formula; space group; theory; cell volume (16 atoms) [Å³]
CaLaAuCu; #216; PET-OMAD-S (machine-learned potential); 376.6